Ca3As2 [P-3m1] / r2SCAN+rVV10 / net magnetization: 0.00 Bohr magnetons per atom
Ca4Ta2O9 [P-3c1] / r2SCAN meta-GGA / net magnetization: 0.00 Bohr magnetons per atom
MnSn3 [P-1] / r2SCAN meta-GGA (remark: the magnetic order is undecided) / net magnetization: 0.00 Bohr magnetons per atom
Sc2MnAl3 [P63/mmc] / r2SCAN meta-GGA / net magnetization: 0.56 Bohr magnetons per atom
Cs2CaCl4 [I4/mmm] / r2SCAN0 / net magnetization: 0.00 Bohr magnetons per atom
Ti6O11 [P-1] / r2SCAN+U / net magnetization: 0.03 Bohr magnetons per atom
MnPd4Au2 [P1] / r2SCAN meta-GGA / net magnetization: 0.00 Bohr magnetons per atom
SrCuIn5 [C2/c] / r2SCAN meta-GGA / net magnetization: 0.00 Bohr magnetons per atom